Calculated properties

r²SCAN gives La2Ag4Al5 [Immm] a spectral extent of optical hyperbolicity of 0.00 eV and an avg. Im ε_inter for λ from 800 to 2500 nm of 40.
r2SCAN + spin-orbit coupling gives W3MoSe8 [P-6m2] (remark: The undoped crystal's own electrons and holes change the coefficient by 10 μV/K or more up to 10¹⁸ per cm³ at 900 K, and the second set's often at heavier doping and lower temperature too. Those values hang on the gap, and on giving electrons and holes the same relaxation time. r2SCAN usually makes a gap too narrow. HSE06 gives these bands a gap of 1.30 eV) an intrinsic thermopower at 600 K of -90 μV K⁻¹.
r²SCAN predicts that Ta4GeB [P4/mcc, tetragonal] has an unscreened Drude plasma frequency ħω_p of 3.79 eV, a lowest principal unscreened plasma frequency of 3.04 eV, a lowest plasmon energy of 21.90 eV, a solar-weighted absorptance of an optically thick sample of 45 %, a T_vis of a 10 nm film of 19 % and a spectral extent of optical hyperbolicity of 0.00 eV.
r²SCAN predicts that Mo2W3C5 [Amm2] has a DOS near EF (about ±0.2 eV) of 0.164 states/eV per atom.
r²SCAN gives Ca2Pd3SnGe4 [P-4m2, tetragonal] an orbital-resolved DOS at EF for Ca 3d (eV⁻¹ per Ca atom) of 0.24, an orbital-resolved DOS at EF for Pd 4d (eV⁻¹ per Pd atom) of 0.22, an orbital-resolved DOS at EF for Sn 5s (eV⁻¹ per Sn atom) of 0.035, an orbital-resolved DOS at EF for Sn 5p (eV⁻¹ per Sn atom) of 0.14, an orbital-resolved DOS at EF for Ge 4s (eV⁻¹ per Ge atom) of 0.051 and an orbital-resolved DOS at EF for Ge 4p (eV⁻¹ per Ge atom) of 0.39.
r²SCAN gives Cu2Zn3 [P-3m1] an average volume per atom of 14.1 Å^3/atom.
r²SCAN gives Pd8AgAs2 [C2/m] an avg. Im ε_inter for λ from 800 to 2500 nm of 38.
HSE predicts that SrPdRuGe2 [I-4m2, tetragonal] has an average volume per atom of 19.2 Å^3/atom.